Computed values

Compound, Symmetry, Functional, Result
NaCl-type TbSe, -, r2SCAN, lightness (L*) 84; CIELAB a* 0.00; b* value 50; chroma (C*ab) 50
HfNb3C4, "Pm-3m, No. 221", r2SCAN, plasma energy ħω_p 6.62 eV; square root of the mean-square Fermi velocity 7.85 ×10⁵ m/s; electrical resistivity times electron MFP 8.87 ×10⁻¹⁶ Ω m²